NbNiSi [Pnma] by r2SCAN -> unit cell volume (Z = 4) 160.7 Å³
TiTa2W8 [C2/m] by EAM (force field) -> unit cell volume 359.6 Å³, number of formula units Z 2
ZrTi3N4 [Pm-3m, no. 221] by r2SCAN -> conventional cell volume (8 atoms) 81.97 Å³
Ga2Al2Te3S3 [Cm, no. 8] by HSE06+D3(BJ) -> cell volume V 458.0 Å³, number of formula units Z 2
Ti2Ag5Au [Cmmm, no. 65] by EAM (force field) -> conventional cell volume (16 atoms) 276.6 Å³
Ba2Hg2AsSbF2 [P4mm, no. 99] by PBEsol -> volume of the unit cell 189.3 Å³, number of atoms in the cell 8, volume per atom 23.67 Å³
PtAg [Fddd, no. 70] by PET-MAD-S 1.6 (machine-learned potential) -> volume of the unit cell 259.6 Å³, number of atoms in the cell 16
CdHg3Se4 [R3m, no. 160] by PBEsol -> unit cell volume (hexagonal axes) 691.8 Å³, number of atoms in the cell 24, volume per atom 28.83 Å³
CuAsSe [Pnma, no. 62] by HSE06 -> volume of the unit cell (Z = 4) 261.0 Å³
Nb2AlB6 [P6/mmm] by r2SCAN -> conventional cell volume (Z = 1) 81.18 Å³, volume per atom 9.020 Å³
CsCN [Pmmn, no. 59] by LDA -> cell volume V 167.7 Å³, number of formula units Z 2
La2Pd3PtGe4 [P-4m2, no. 115] by r2SCAN -> unit cell volume (Z = 1) 194.7 Å³
Cu3NiTe2Se2 [Cmm2, no. 35] by TM -> cell volume V 326.1 Å³, number of atoms in the cell 16, volume per atom 20.38 Å³
SnSi2 [P-3m1, no. 164] by GFN1-xTB (tight binding) -> volume of the conventional unit cell 151.7 Å³, number of formula units Z 2
Y2MnPt9 [P4/mmm] by r2SCAN -> cell volume 197.8 Å³, number of atoms in the cell 12
SnGe15 [P3m1, no. 156] by PET-OMat-S (machine-learned potential) -> unit cell volume 395.9 Å³, number of atoms in the cell 16